First-principles data

## TaIrGe (tantalum iridium germanide) [F4̄3m]
DFT (PBEsol) results
static dielectric constant κ: 25.8

## PbTi₃O₇(101) grown on NaYS₂(0001), lattice match 2
r2SCAN+rVV10 with HSE06 band edges results
valence-band offset (film minus the substrate): -1.18 eV
conduction-band offset (film minus the substrate): -1.07 eV

## ZnPt₃O₈ (zinc platinum oxide) [R3̄m]
r2SCAN+rVV10 results
wavelength at the reflectance minimum: 630 nm
R at the reflectance dip: 18 %

## AlPSiSr₂ [P2₁/m]
r2SCAN+rVV10 results
C11: 66.1 GPa
C12: 21.8 GPa
C13: 25.8 GPa
C22: 112 GPa
C23: 20.2 GPa
C33: 60.5 GPa